- Ba2MnZrS5 in Cmc2_1: r2SCAN+rVV10 magnetic moment 0.00 μB/formula unit
- Hf3Sn5S12 in Pm: r2SCAN+rVV10 magnetic moment 0.00 μB/formula unit
- Mn2Al2B in Cmcm: r2SCAN magnetic moment 0.00 μB/formula unit
- YMn2Al3 in P6/mmm: MS2 (remark: another spin order may be lower) magnetic moment 5.81 μB/formula unit
- MnNiSi in P2_1/m: r2SCAN magnetic moment 3.2 μB/formula unit
- BiCoAsO6 in P312: r2SCAN+U magnetic moment 0.00 μB/formula unit
- NaBeP in C2/m: HSE06 magnetic moment 0.00 μB/formula unit
- PrY3Cu8P8 in I4mm: r2SCAN (remark: another spin order may be lower) magnetic moment 2.31 μB/formula unit